Calculated properties

| Formula | Symmetry | System | Method | Remark | Result |
|---|---|---|---|---|---|
| nowackiite (Cu6Zn3As4S12) | - | vacant Cu site (VCu), Wyckoff position 9b at (0.04, 0.59, 0), most favourable chemical potential limit for the defect | r2SCAN with HSE06 band edges | - | defect formation energy with E_F halfway between the VBM and CBM -0.03 eV |
| La6Ge2PS3 | C2/m | - | r2SCAN+rVV10 | metallic, and in good metals electrons carry most of the heat | Pugh's ductility index (B/G) 1.68; longitudinal wave velocity 4.84 km s⁻¹; transverse elastic wave velocity v_t 2.79 km s⁻¹; mean sound velocity v_m 3.09 km s⁻¹; Debye temperature 304 K; glass limit of κ_lat 0.63 W/(m K) |
| trigonal NbTcGa2Al8 | No. 149 | spin-orbit: if heavy | r2SCAN meta-GGA | - | minimum over directions of the phonon-limited resistivity ρ at 300 K (r2SCAN, with SOC correction if any) 16.03 μΩ·cm; r2SCAN electrical resistivity anisotropy ratio (max/min, including any SOC correction) 1.84; ρ_ph(77 K) from Ziman's formula (r2SCAN, with any SOC correction) 1.98 μΩ·cm; relative increase in electron-phonon resistivity with temperature at 300 K in r²SCAN (spin-orbit correction included, if any) 0.394 % per K; τ_Drude (300 K, r2SCAN, SOC-corrected where applicable) 21.8 fs; Drude plasma energy at the r2SCAN level, with any correction for the spin-orbit interaction 3.44 eV |
| trigonal Y2Sc4Te9 | No. 165 | - | r2SCAN+rVV10 | - | Pugh's ductility index (B/G) 2.27; longitudinal wave velocity 3.98 km s⁻¹; transverse elastic wave velocity v_t 2.10 km s⁻¹; mean sound velocity v_m 2.34 km s⁻¹; Debye temperature 220 K; glass limit of κ_lat 0.45 W/(m K) |
| triclinic BiZrO4 | No. 2 | - | r2SCAN + spin-orbit coupling | The undoped crystal's own electrons and holes change the coefficient by 10 μV/K or more up to 10¹⁸ per cm³ at 900 K, and the second set's often at heavier doping and lower temperature too. Those values hang on the gap, and on giving electrons and holes the same relaxation time. r2SCAN usually makes a gap too narrow. HSE06 gives these bands a gap of 2.26 eV | undoped Seebeck coefficient at 900 K in the density-of-states scattering model -818 uV/K |
| monoclinic Sr2AgGa | No. 11 | - | r2SCAN meta-GGA | - | real part of the relative permittivity at 633 nm -5.0; imaginary part of the dielectric function at 633 nm 9.7 |
| chalcopyrite CuAlS2 | - | Mg replacing Cu (MgCu) | r2SCAN with HSE06 band edges | - | zero-phonon line energy E_ZPL for capture of a hole by the defect with charge -1 2.27 eV; lattice reorganization energy λ (h⁺ capture, initial q = -1) 0.64 eV; mean phonon energy of the q → q + 1 hole-capture transition with q = -1 35 meV; lower limit of the Huang-Rhys parameter for hole capture at q = -1 18.1; ΔE_b (classical, nonradiative hole capture, q = -1) 1.04 eV; E_em (radiative h⁺ capture, initial charge -1) 1.63 eV |
| rhombohedral Tl3La3NpS8 | No. 166 | - | r2SCAN+rVV10 | - | formation energy relative to the convex hull 64 meV atom⁻¹; cohesive energy per atom 5.02 eV per atom; ρ 5.59 g/cm^3; ΔH_f (incl. SOC) -1.705 eV per atom |
| hexagonal Co3InGe2 | No. 191 | - | r2SCAN meta-GGA | - | size of the In NMR quadrupolar coupling C_Q 751 MHz; highest ν_NQR(In) 125 MHz; principal EFG component V_zz at the Ge site -14.6 ×10²¹ V/m²; electric field gradient asymmetry η at the germanium nucleus 0.05; size of the Ge NMR quadrupolar coupling C_Q 69.3 MHz; highest ν_NQR(Ge) 11.5 MHz |
| orthorhombic Y6Cu5Ag | No. 65 | - | r2SCAN meta-GGA | - | cell volume per atom 21.3 Å³ per atom |
| monoclinic CdHg2ZnTeS3 | No. 8 | - | Stillinger-Weber (force field) | - | cell volume per atom 25.6 Å³ per atom |
| orthorhombic BaNpS3 | No. 62 | - | r2SCAN+rVV10 | - | theoretical E_g 0.80 eV |
| trigonal AlSiCN | No. 156 | holes | HSE06 + spin-orbit coupling | - | highest power factor normalised by the relaxation time at 300 K 15 ×10¹⁰ W/(m K² s); highest power factor normalised by the relaxation time at 600 K 39 ×10¹⁰ W/(m K² s); highest power factor normalised by the relaxation time at 900 K 63 ×10¹⁰ W/(m K² s) |
| tetragonal LiGa(SeO3)2 | No. 122 | T/K = 300 | r2SCAN meta-GGA | - | frequency ω at which the normalized cumulative κ_L reaches 50% 52 cm⁻¹; frequency ω at which the normalized cumulative κ_L reaches 90% 106 cm⁻¹ |
| tetragonal WPd12Ga3 | No. 123 | - | r2SCAN meta-GGA | - | absorption cross section per unit volume of a small sphere in water from 400 to 700 nm 11 μm²/μm³; absorption cross section per unit volume of a small sphere in water from 700 to 1350 nm 2.9 μm²/μm³ |
| SrCaZnP2 | Cmc21 | - | HSE06 + spin-orbit coupling | - | intrinsic Seebeck coefficient along the a axis at 600 K 323 uV/K; intrinsic Seebeck coefficient along the a axis at 900 K 207 uV/K; Seebeck coefficient S_b of the undoped material at 600 K 632 uV/K; Seebeck coefficient S_b of the undoped material at 900 K 423 uV/K; Seebeck coefficient along c at zero doping and T = 600 K -607 uV/K; Seebeck coefficient along c at zero doping and T = 900 K -450 uV/K |